{"formula": "amorphous Hf72W28 oxide", "xc": "r²SCAN+rVV10", "remark": "a learned potential made the glass", "vibrational entropy at 300 K [k_B per atom]": 2.48, "zero-point energy [meV/atom]": 70.4}
{"formula": "amorphous Hf₀.₈Al₀.₂O₀.₇₆N₀.₇₆", "xc": "r²SCAN+rVV10", "remark": "a learned potential made the glass", "vibrational entropy at 300 K [k_B per atom]": 2.35, "zero-point energy [meV/atom]": 71.8}